Si4Ge3C in P-43m by PBEsol => unit-cell volume 147.3 Å³, number of atoms in the cell 8
Ba$_2$OBr$_2$ in Ibam by r2SCAN => unit-cell volume (20 atoms) 636.0 Å³, volume per atom 31.80 Å³
SnGeGaSb$_3$Te$_8$ in Pm by PBE => unit-cell volume (Z = 1) 429.3 Å³
Cu$_2$InBS$_4$ in I$\bar{4}$ by r2SCAN => unit-cell volume 279.4 Å³, number of atoms in the cell 16
Lu$_{14}$Si$_{14}$O$_{47}$ in C2/m by r2SCAN => unit-cell volume (Z = 2) 1912 Å³
mixed-valence perovskite CsAuBr3 by optB88-vdW => unit-cell volume 683.0 Å³, number of formula units Z 4
CsMo(CO$_3$)$_2$ in R$\bar{3}$ by r2SCAN => unit-cell volume (hexagonal axes, Z = 3) 445.5 Å³
Mg$_2$TiGeO$_6$ in C2/m by r2SCAN => unit-cell volume 188.1 Å³, number of atoms in the cell 20
Zn$_2$Si$_2$P$_2$SbAs in C2 by PET-OMAD-S+D3(BJ) (machine-learned potential) => unit-cell volume 329.1 Å³, number of atoms in the cell 16, volume per atom 20.57 Å³
ordered CaMg$_{0.5}$Zn$_{0.5}$ in Cmcm by r2SCAN => unit-cell volume 446.9 Å³, number of atoms in the cell 16
Hf4GaN2 in P63/mmc by r2SCAN => unit-cell volume 216.2 Å³, number of atoms in the cell 14
Zr3C in R-3m by r²SCAN+D3(BJ)-ATM => unit-cell volume (hexagonal axes) 224.1 Å³, number of formula units Z 3, volume per atom 18.68 Å³